First-principles data

Si₈BAs [P1], compare: mixture; DFT (LDA); DFT-LDA bandgap Eg: 0.25 eV
Sr₂PdGe₂O₇ [C2/c], compare: mixture; DFT (LDA); DFT-LDA bandgap Eg: 1.92 eV